DFT results

La₃Ir₃O₁₁ in Pn3̄ by DFT-r2SCAN -> unit-cell volume (68 atoms) 858.2 Å³
InAl₃As₂Sb₂ in R3m by DFT-r2SCAN -> volume of the conventional unit cell (hexagonal axes) 659.3 Å³, number of atoms in the cell 24, volume per atom 27.47 Å³
Co₂AgAl₃ in Cm by DFT-PBEsol -> conventional cell volume 158.8 Å³, number of atoms in the cell 12
PbZnO₂ in P2₁/m by DFT-PBEsol -> unit cell volume 132.3 Å³, number of formula units Z 2, volume per atom 16.54 Å³
Mg3ZnO4 in C2/m by DFT-PBE -> conventional cell volume 155.7 Å³, number of formula units Z 2
TiCoAg in I4mm by PET-OMat-S (machine-learned potential) -> cell volume (6 atoms) 88.95 Å³
YHfNbO6 in P-31c by DFT-PBEsol -> unit cell volume (Z = 2) 233.7 Å³, volume per atom 12.98 Å³
SnSi4C5 in I-4m2 by GFN1-xTB (tight binding) -> cell volume (20 atoms) 233.2 Å³
TlGaO₂ in R32 by DFT-r2SCAN -> volume of the unit cell (hexagonal axes, Z = 6) 375.1 Å³, volume per atom 15.63 Å³
Cu₁₆CoGa₁₅Se₂₄S₈ in P1 by DFT-r2SCAN -> conventional cell volume (64 atoms) 1337 Å³
Ca₃Au₂Bi₂ in Cmmm by DFT-r2SCAN -> volume of the conventional unit cell 376.2 Å³, number of formula units Z 2
AlAsSiO in P4/nmm by DFT-HSE06 -> volume of the conventional unit cell (Z = 2) 127.9 Å³
K2CdGe2O6 in C2221 by DFT-r2SCAN -> conventional cell volume 734.4 Å³, number of atoms in the cell 44
MnRu₂As in Fm3̄m by DFT-HSE06 -> unit-cell volume (Z = 4) 214.5 Å³
Cu4Sn in I4/m by r²SCAN+SOC -> volume of the conventional unit cell (Z = 2) 134.6 Å³
Pd7AuAl8 in Cm by DFT-r2SCAN -> cell volume 496.4 Å³, number of formula units Z 2, volume per atom 15.51 Å³
gamma-TiAl in P4/mmm by DFT-PBEsol -> unit-cell volume 31.56 Å³, number of formula units Z 1, volume per atom 15.78 Å³
InAlO₃ in R3 by DFT-PBE -> unit cell volume (hexagonal axes, Z = 6) 350.9 Å³
SnN in Fm3̄m by DFT-PBEsol -> volume of the conventional unit cell (8 atoms) 113.2 Å³
NdSF in P4/nmm by SevenNet-0 (machine-learned potential) -> cell volume V 109.2 Å³, number of atoms in the cell 6, volume per atom 18.21 Å³
RbLiTeO₃ in P6₃ by DFT-PBE -> cell volume V 246.1 Å³, number of formula units Z 2
BaRuIrGe₂ in I4̄m2 by revTPSS -> unit cell volume 203.0 Å³, number of formula units Z 2, volume per atom 20.30 Å³
Cu₂In in C2/m by MACE-MPA-0 (machine-learned potential) (remark: doubtful: it relaxed to a cell whose proportions differ from the given one's by over 8%) -> cell volume V (Z = 4) 187.9 Å³, volume per atom 15.66 Å³
MgZnO₂ in P3m1 by DFT-PBE -> cell volume V 196.5 Å³, number of formula units Z 4